TaFeSn2O6 (space group P4/mmm, tetragonal) / GGA-PBE (remark: not the ground state) / volume of the unit cell: 128.4 Å³ / number of formula units Z: 1
PbIrNb (space group F-43m, cubic) / r²SCAN / volume of the unit cell: 248.7 Å³ / number of atoms in the cell: 12
siegenite (Ni2CoS4) / GGA-PBEsol / volume of the unit cell: 789.0 Å³ / number of formula units Z: 8 / volume per atom: 14.09 Å³
α-PbO2-type SnO2 / rigid-ion Morse (force field) / volume of the unit cell (12 atoms): 142.2 Å³ / volume per atom: 11.85 Å³